{"formula": "Au3Ag3Cu2", "sg": "Immm", "xc": "r²SCAN", "energy above hull (E_hull) [meV per atom]": 27, "cohesive energy [eV atom⁻¹]": 3.37, "total DOS at the Fermi energy [per eV per atom]": 0.27, "bare Sommerfeld coefficient [mJ/(mol K²)]": 5.04, "ρ [g/cc]": 13.58, "SOC-corrected formation energy [eV atom⁻¹]": -0.038}
{"formula": "AlFe2Ge", "sg": "P4/mmm", "xc": "r²SCAN", "energy above hull (E_hull) [meV per atom]": 191, "cohesive energy [eV atom⁻¹]": 4.18, "total DOS at the Fermi energy [per eV per atom]": 0.65, "bare Sommerfeld coefficient [mJ/(mol K²)]": 6.08, "ρ [g/cc]": 7.14}